compound  space group  method  result
Hg3BeSe4  I-42m  r2SCAN+rVV10  unit-cell volume (16 atoms) 405.8 Å³
SrNb<sub>2</sub>O<sub>3</sub>  #139  r2SCAN  unit-cell volume 1024 Å³; number of atoms in the cell 72
CaSi<sub>2</sub>  #212  rVV10  unit-cell volume (Z = 4) 261.1 Å³
ordered AlP<sub>0.5</sub>As<sub>0.5</sub>  #156  SevenNet-l3i5 (machine-learned potential)  unit-cell volume (4 atoms) 88.18 Å³; volume per atom 22.04 Å³
AgNbO<sub>2</sub>(O<sub>2</sub>)  #32  r2SCAN  unit-cell volume 153.8 Å³; number of formula units Z 2
rock salt HfC  -  AM05  unit-cell volume 97.63 Å³; number of formula units Z 4
Cu4PtNi2Al  R-3m  EAM (force field)  unit-cell volume (hexagonal axes, Z = 3) 295.0 Å³
GeBr<sub>4</sub>  #215  LDA  unit-cell volume (5 atoms) 157.7 Å³